Task: estimate the HSE12s result for CrTa₂Ti₂ (P1̄).
Answer: volume of the unit cell 81.54 Å³, number of formula units Z 1 and volume per atom 16.31 Å³

Task: estimate the r2SCAN result for CsVTeO6 (Ima2).
Answer: volume of the unit cell 513.7 Å³ and number of formula units Z 4

Q: What does PET-OMat-S+D3(BJ) (machine-learned potential) give for Al₄N₃P (P6̄m2)?
A: The volume of the unit cell is 139.4 Å³ and the number of atoms in the cell is 8.

Task: estimate the MEAM (force field) result for Ca₅Mg (P6̄m2).
Answer: volume of the unit cell 237.6 Å³ and number of formula units Z 1

Task: estimate the r2SCAN result for YIrS3 (Pnma).
Answer: volume of the unit cell (Z = 4) 370.2 Å³

Q: What does r2SCAN give for AlSb (F4̄3m)?
A: The volume of the unit cell is 235.0 Å³ and the number of formula units Z is 4.

Task: estimate the GAM result for FeGa₅La (P4/mmm) (remark: not the ground state; doubtful).
Answer: volume of the unit cell 132.5 Å³ and number of formula units Z 1

Q: What does r2SCAN+rVV10 give for TaSn3Se8 (P2/m)?
A: The volume of the unit cell (12 atoms) is 310.2 Å³.

Task: estimate the r2SCAN+rVV10 result for Br₅Pb₂Rb (I4/mcm).
Answer: volume of the unit cell (32 atoms) 1016 Å³

Task: estimate the r2SCAN result for ScSe2 (C2/m).
Answer: volume of the unit cell (Z = 4) 293.4 Å³ and volume per atom 24.45 Å³

Task: estimate the r2SCAN result for ordered Ge₀.₂₅Si₀.₇₅O₂ (P3).
Answer: volume of the unit cell (12 atoms) 193.9 Å³

Q: What does PET-OMAD-S+D3(BJ) (machine-learned potential) give for Cs₂HgS (Fm3̄m)?
A: The volume of the unit cell is 523.2 Å³ and the number of atoms in the cell is 16.

Task: estimate the MACE-MPA-0 (machine-learned potential) result for Mo₂NbTi (P2/m).
Answer: volume of the unit cell 65.78 Å³ and number of atoms in the cell 4

Q: What does PET-OMat-S (machine-learned potential) give for Mo₂RhTi₃ (P4/mmm)?
A: The volume of the unit cell is 92.95 Å³ and the number of atoms in the cell is 6.

Q: What does r2SCAN+rVV10 give for AsFe (I4₁md)?
A: The volume of the unit cell is 116.9 Å³ and the number of atoms in the cell is 8.

Task: estimate the PET-MAD-S 1.6 (machine-learned potential) result for Mg₄SSe₂Te (R3m).
Answer: volume of the unit cell (hexagonal axes, 24 atoms) 649.6 Å³

Task: estimate the PBE result for B₃C₁₃Y₄ (Pm).
Answer: volume of the unit cell 200.2 Å³ and number of formula units Z 1

Q: What does r2SCAN give for Ga₆Ni₅ (Immm)?
A: The volume of the unit cell (Z = 2) is 277.6 Å³.

Task: estimate the r2SCAN result for Ti11Co4Ga9 (Cmmm).
Answer: volume of the unit cell (Z = 2) 706.1 Å³

Task: estimate the r2SCAN+SOC result for Au3Ag (Fmmm).
Answer: volume of the unit cell 276.9 Å³, number of atoms in the cell 16 and volume per atom 17.30 Å³

Task: estimate the SevenNet-0 (machine-learned potential) result for Al₂NP (P3m1).
Answer: volume of the unit cell 59.60 Å³ and number of atoms in the cell 4

Q: What does PBEsol give for AlAs₃Ga₃P (R3m)?
A: The volume of the unit cell (hexagonal axes) is 529.2 Å³ and the number of atoms in the cell is 24.

Q: What does r2SCAN give for Ga3Al (Imm2)?
A: The volume of the unit cell is 138.7 Å³ and the number of atoms in the cell is 8.

Q: What does r2SCAN+D3(BJ) give for Li₃O₄P (P3̄m1)?
A: The volume of the unit cell is 155.0 Å³ and the number of atoms in the cell is 16.

Task: estimate the PET-OMAD-S+D3(BJ) (machine-learned potential) result for GaLiS₂ (Cm).
Answer: volume of the unit cell 150.8 Å³, number of atoms in the cell 8 and volume per atom 18.85 Å³

Task: estimate the MACE-MPA-0 (machine-learned potential) result for LaO₈ScV₂ (I4̄m2).
Answer: volume of the unit cell (24 atoms) 336.2 Å³ and volume per atom 14.01 Å³

Task: estimate the PET-OMat-S (machine-learned potential) result for Ta2Se3 (P21/m).
Answer: volume of the unit cell 205.0 Å³ and number of atoms in the cell 10

Q: What does r2SCAN50 give for InTe (Immm)?
A: The volume of the unit cell is 234.8 Å³, the number of formula units Z is 4 and the volume per atom is 29.35 Å³.

Q: What does r2SCAN+rVV10 give for beta-KrF2 (P42/mnm)?
A: The volume of the unit cell (6 atoms) is 115.1 Å³ and the volume per atom is 19.18 Å³.

Q: What does HSE06 give for Ca2BeF6 (C2)?
A: The volume of the unit cell is 224.8 Å³ and the number of formula units Z is 2.

Task: estimate the MACE-MPA-0 (machine-learned potential) result for Hg₄SSeTe₂ (R3m).
Answer: volume of the unit cell (hexagonal axes) 793.8 Å³, number of formula units Z 3 and volume per atom 33.07 Å³

Task: estimate the WC result for NbO₁₀P₂Ta (Amm2).
Answer: volume of the unit cell 378.2 Å³ and number of formula units Z 2